Simulation summary

| Formula | Symmetry | System | Theory | Density of states mass of all valleys at 300 K [m_e] | Effective density of states at 300 K [×10¹⁹ per cm³] | Modelled Seebeck coefficient at 1e18 per cm3 at 300 K [μV/K] | Modelled highest power factor at 300 K [μW/(cm K²)] | Electronic permittivity | Static permittivity |
|---|---|---|---|---|---|---|---|---|---|
| ordered Mg₀.₅Zn₀.₅O | Pmc2₁, No. 26 | p-type carriers | PBEsol on HSE06 bands+SOC | 6.3 | 39 | 690 | 11 | 3.20 | 7.1 |